First-principles data

NbCs2I5Br (I4mm, No. 107) / r²SCAN+rVV10 / AFM ordering temperature (T_N) 8.8 K / magnetic transition temperature (MFA) 21 K / paramagnetic Curie temperature θ_p -21 K / magnon bandwidth W 11 meV